r²SCAN gives ThBiSb (P4/nmm) a plasma frequency anisotropy ωp,mid/ωp,max along the principal axes of 1, a solar-weighted absorptance of a planar surface of 48 %, a −Re(ε)/Im(ε) at a wavelength of 1550 nm of 0.50, a reflectance at 1550 nm of 66 % and a 1550 nm reflectivity contrast between light polarizations of 30 points.

r²SCAN gives CaCu5-type LaNi5 a plasma frequency anisotropy ωp,mid/ωp,max along the principal axes of 0.82, a solar-weighted absorptance of a planar surface of 37 %, a T_vis (daylight, 10 nm thick film) of 20 %, a −Re(ε)/Im(ε) at a wavelength of 250 nm of 0.23, a reflectance at 250 nm of 43 % and a 250 nm reflectivity contrast between light polarizations of 4 points.

r2SCAN+rVV10 gives monoclinic InTi3Se6 (Cm) a plasma frequency anisotropy ωp,mid/ωp,max along the principal axes of 0.99, a solar-weighted absorptance of a planar surface of 62 %, a T_vis (daylight, 10 nm thick film) of 54 %, a −Re(ε)/Im(ε) at a wavelength of 1550 nm of 0.00, a reflectance at 1550 nm of 43 % and a 1550 nm reflectivity contrast between light polarizations of 6 points.